First-principles data

crystal & space group & system & method & result \\
\hline
orthorhombic CsAgUSe$_{3}$ & Cmcm & - & r2SCAN+rVV10 & m$_{e}$* (DOS) 5.9 m0; effective conduction band density of states (300 K) 3.6e+20 per cm³; energy distance to the next-lowest conduction band with the same spin orientation 0.00 eV; exchange splitting between the conduction band minima of the two spin channels 0.93 eV; effective hole mass 1.8 m0; hole DOS mass m$_{dh}$ 1.6 m0 \\
rhombohedral Ru$_{3}$CuCo$_{3}$ & R3m & - & GGA-PBEsol & mass per unit volume 10.80 g/cm^3; mean NN distance 2.506 Å; cell length a 2.579 Å; lattice parameter c 43.51 Å; average distance from the Cu site to its 12 nearest neighbors 2.612 Å \\
orthorhombic La$_{4}$N$_{2}$Te$_{3}$ & Pnma & - & r2SCAN+rVV10 & K$_{0}$ 54 GPa \\
tetragonal VMnC & P4/mmm & double counting: fixed, bands: r2scan, kelvin: 600 & r2SCAN+DMFT at 600 K with a fixed double counting & share of the density of states projected onto magnetic ions at the poorer gap edge in dynamical mean-field theory (0 if there is no gap or a wide band sets it) 0.00 % \\
trigonal Ti$_{2}$V$_{4}$O$_{9}$ & P-3c1 & - & r2SCAN+U & K$_{0}$ 209 GPa \\
cubic ordered Hg$_{0.25}$Cd$_{0.75}$Se & P-43m & Li$_{\mathrm{Hg}}$ center, at the allowed chemical potentials that minimize its formation energy & r2SCAN+rVV10 with HSE06 band edges & E$_{form}$ (E$_{F}$ at midgap) 0.41 eV \\
cubic Mo$_{3}$FeNiN & P2$_{1}$3 & - & r2SCAN+SOC & orbital moment of Mo for a-axis magnetisation -0.002 μ_B; orbital moment of Fe for a-axis magnetisation 0.059 μ_B; orbital moment of Ni for a-axis magnetisation 0.015 μ_B \\
HfNiPtZn & I-4m2 & - & r²SCAN & electronic density of states N(E$_{F}$) with SO coupling 0.30 per eV per atom; cohesive energy with SOC 4.99 eV/atom \\
orthorhombic PtAu$_{3}$Zn$_{8}$ & Fmmm & - & r²SCAN & plasma frequency ω$_{p}$ 7.24 eV; rms band velocity at the Fermi level 10.3 ×10⁵ m/s; λ × ρ$_{0}$ 10.6 ×10⁻¹⁶ Ω m²; minimum plasma frequency 6.26 eV; maximum plasma frequency 7.81 eV; ρλ product along the best axis 9.33 ×10⁻¹⁶ Ω m² \\
Ca6Au2P & P21/c & - & r²SCAN & number of electrons in occupied 5d states per Au atom 9.9; normalized first moment of the occupied Au 5d projected density of states about E$_{F}$ -4.67 eV; number of electrons in occupied 3p states per P atom 5.0; normalized first moment of the occupied P 3p projected density of states about E$_{F}$ -2.47 eV \\
triclinic CdGaF$_{5}$·7H$_{2}$O & P-1 & - & r2SCAN+rVV10 & energy separation between the two highest valence bands 0.01 eV \\
trigonal Hf$_{3}$NbAl$_{2}$C$_{2}$ & P3m1 & - & r²SCAN & shear elastic modulus 116 GPa; modulus of elasticity in tension 279 GPa; transverse contraction ratio 0.20; mass per unit volume 9.18 g/cm^3; incompressibility K 154 GPa; universal elastic anisotropy index 0.05 \\